Calculations on NaYbSe₂ in P6₃/mmc with HSE06 yield a volume of the conventional unit cell of 200.5 Å³ and a number of formula units Z of 2.